formula & symmetry & functional & compressional wave speed in the polycrystal [km s⁻¹] & polycrystalline transverse sound velocity [km s⁻¹] & Debye temperature θ$_{D}$ calculated from elastic constants [K] \\
\hline
KBa2SrPOTe & Imm2 & r2SCAN+rVV10, from the elastic constants & 3.74 & 2.06 & 213 \\